First-principles data

A vacancy on the In sublattice (VIn) in InAlO3 (indium aluminum oxide) in P63/mmc, no. 194 was studied in r²SCAN with HSE06 band edges, where its zero-phonon line for electron capture in charge state -2 equals 1.74 eV, its relaxation energy for electron capture in charge state -2 equals 1.20 eV, its mean phonon energy E_ph for capture of an electron by the -2 charge state equals 60 meV, its lower bound on the Huang–Rhys factor S for electron capture in charge state -2 equals 20.0 and its classical electron capture barrier for charge state -2 equals 0.06 eV. Within DFT (PBEsol), Sc3N2 (scandium nitride) in R-3m, no. 166 is found to have a density of states within about 0.2 eV of the Fermi energy of 0.594 states/eV per atom, a C11 of 292.6 GPa, a C12 of 74.38 GPa, a C13 of 39.79 GPa, a C33 of 242.4 GPa and a C44 of -11.76 GPa. ordered PtIn0.5Ga0.5 in Pmmn, no. 59 was studied in r2SCAN meta-GGA, where its magnitude of the Ga quadrupole coupling constant equals 17.5 MHz and its position of the highest-frequency peak in the gallium NQR spectrum equals 8.76 MHz. Within r2SCAN meta-GGA, Ca2Cu3Ga in R-3m is found to have a formation energy of -0.20 eV/atom. C15H13NO2 in P-1, no. 2 was studied in r²SCAN+rVV10, where its hole effective mass at 24° from [111] equals 2.8 m0 and its hole effective mass at 21° from [1−1−1] equals 4.5 m0. Within HSE06 hybrid DFT, a Si antisite on the C site paired with an O-on-C substitution (SiC–OC) in 4H-carborundum in P63mc, no. 186 is found to have a (0/+2) CTL above the VBM of 1.57 eV and a (0/+2) CTL below the CBM of 1.57 eV. intermetallic YRhAg in P63/mmc, no. 194 was studied in r2SCAN meta-GGA, where its ε_1 at 633 nm equals 0.81 and its dielectric loss factor ε″ at 633 nm wavelength equals 23. indium monobismuthide in P4/nmm, no. 129 was studied in r²SCAN+rVV10, where its computed electronic band gap equals 0.00 eV. CaCo2F6 (calcium cobalt fluoride) in P-31m, no. 162 was studied in r²SCAN+U, where its average vibrational frequency of the calcium atoms equals 227 cm^-1, its average vibrational frequency of the cobalt atoms equals 219 cm^-1 and its average vibrational frequency of the fluorine atoms equals 280 cm^-1. Within HSE06 hybrid DFT, SrZnOTe in Pnma is found to have a computed electronic band gap of 2.83 eV. Cu5Mn2(PO4)4(OH)2 in P-1 was studied in HSE06 hybrid DFT, where its largest sphere-integrated Mn moment magnitude equals 4.22 Bohr magnetons and its largest sphere-integrated Cu moment magnitude equals 0.78 Bohr magnetons. Within r2SCAN meta-GGA, Y3IrO7 (yttrium iridium oxide) in Cmcm, no. 63 is found to have a mass density of 6.66 g/cc, an energy relative to competing phases of -2 meV atom⁻¹ and a cohesion energy of 6.52 eV/atom. Within HSE06 hybrid DFT, zinc-blende beryllium monoxide is found to have a computed smallest direct gap of 9.52 eV and a computed energy gap including spin-orbit interaction of 8.66 eV. Measurements on BeO (P63mc) find a band gap of 10.6 eV. Measurements on BeO (bromellite, P63mc) find a band gap of 10.2 eV. ordered TlCd0.5Zn0.5Br3 in P1, no. 1 was studied in r²SCAN+rVV10, where its distance to the convex hull equals 58 meV atom⁻¹, its cohesion energy equals 2.62 eV/atom, its mass density equals 5.58 g/cc and its formation enthalpy with spin-orbit coupling equals -0.922 eV/atom. CsTl3U2Te6 (cesium thallium uranium telluride) in C2/m, no. 12 was studied in r²SCAN+rVV10, where its Bader volume averaged over Cs sites equals 38.1 Å³, its Bader volume averaged over Tl sites equals 34.6 Å³, its Bader volume averaged over U sites equals 23.7 Å³ and its Bader volume averaged over Te sites equals 44.6 Å³. the intermetallic Ta5Sn (0 1 0) surface in Cmmm, no. 65 (t_film = 13.7 Å) was studied in r2SCAN meta-GGA, where its electron work function equals 4.98 eV. Within r²SCAN + spin-orbit coupling, magnesium bisulfate in P21/c, no. 14 is found to have a r2SCAN+SOC band gap of 6.72 eV. Within r2SCAN meta-GGA, intermetallic MgZrIrIn in F-43m, no. 216 (temperature: 300 K) is found to have a median mean free path (MFP) of heat-conducting phonons of 23 nm, a median v_g (heat carriers) of 2.2 km/s and a median lifetime of heat-carrying phonons of 9.6 ps. Ba3Fe3N5 in P-1 was studied in r2SCAN meta-GGA, where its rigidity modulus equals 33.9 GPa, its E equals 88.4 GPa, its Poisson ratio (ν) equals 0.31, its mass density equals 5.80 g/cc, its inverse volume compressibility equals 73.4 GPa and its universal anisotropy index A^U equals 0.62. Within r2SCAN meta-GGA, intermetallic Co7Ir in Fm-3m, no. 225 is found to have a local magnetic moment on Ir of 0.79 Bohr magnetons. Within r²SCAN+rVV10, NaTl2PaTe4 in P2/m is found to have a formation energy of -0.78 eV/atom. LaYV2O8 (lanthanum yttrium vanadium oxide) in I-4m2, no. 119 (temperature: 600 K) was studied in r2SCAN meta-GGA, where its cubic-to-harmonic force ratio in percent at classical thermal displacements equals 20, its percentage of the inverse lifetime of heat-carrying phonons due to four-phonon collisions equals 18 and its percentage contribution of tunneling to thermal conductivity equals 19. TlAgSe in Pnma was studied in r2SCAN meta-GGA, where its rigidity modulus equals 13.1 GPa, its E equals 35.7 GPa, its Poisson ratio (ν) equals 0.37, its mass density equals 8.74 g/cc, its inverse volume compressibility equals 43.9 GPa and its universal anisotropy index A^U equals 0.68. Experiment gives it a density of 8.93 g/cm³ (TiNiSi type, X-ray diffraction). Within r²SCAN+SOC, intermetallic CaPtLi2 in P4/mmm, no. 123 is found to have a formation energy of -0.36 eV/atom. Within r²SCAN + spin-orbit coupling, NbMnNi2 in P4/mmm is found to have a magnetic anisotropy energy density of -0.46 MJ/m³ and a spin magnetisation of 0.42 T. Within r²SCAN with HSE06 band edges, a Cl-on-O substitution (ClO) in NaNO in P21/c, no. 14 (Wyckoff position 4e at (0.03, 0.15, 0.86)) is found to have an unpaired electron count at charge +1 of 0.00, an unpaired electron count at charge 0 of 1 and an unpaired electron count at charge -1 of 0.00. Within r²SCAN+U shifted to the HSE06 gap, AgMgCrCl6 (silver magnesium chromium chloride) in P-31c, no. 163 is found to have an ordinary-ray index of refraction at a wavelength of 589 nm of 1.99 and a real part of the refractive index for E ∥ c at 589 nm of 1.98. Within r2SCAN meta-GGA, ordered PbZr0.5Ti0.5O3 in I4mm, no. 107 is found to have a number of 3d electrons per titanium atom in filled states of 1.9, a titanium 3d band centre (filled states only, valence band top at zero) of -3.42 eV, a number of 2p electrons per oxygen atom in filled states of 4.9 and an oxygen 2p band centre (filled states only, valence band top at zero) of -2.51 eV. Within r2SCAN meta-GGA, CaCoIrSi2 (calcium cobalt iridium silicide) in I-4m2, no. 119 is found to have a superconducting Tc (mu* = 0.10) of 0.00 K and a superconducting Tc (mu* = 0.16) of 0.00 K. KNiFe(PO4)2 in P21/c, no. 14 was studied in r²SCAN+U, where its EFG tensor eigenvalue V_zz for K equals -0.90 ×10²¹ V/m², its K quadrupolar asymmetry parameter η_Q equals 0.75, its magnitude of the K quadrupole coupling constant equals 1.31 MHz, its position of the highest-frequency peak in the potassium NQR spectrum equals 0.712 MHz, its EFG tensor eigenvalue V_zz for Ni equals -3.67 ×10²¹ V/m² and its Ni quadrupolar asymmetry parameter η_Q equals 0.79. Within r²SCAN+rVV10, C20H31N8O11V3Zn2 in P1, no. 1 is found to have a single-crystal elastic constant C45 of -1.5 GPa, a single-crystal elastic constant C46 of 4.2 GPa and a single-crystal elastic constant C56 of 1.7 GPa. Pr2(C2O4)3·6H2O in P-1, no. 2 was studied in r²SCAN+rVV10, where its rigidity modulus equals 13.5 GPa, its E equals 35.6 GPa, its Poisson ratio (ν) equals 0.32, its mass density equals 2.81 g/cc, its inverse volume compressibility equals 26.2 GPa and its universal anisotropy index A^U equals 4.8.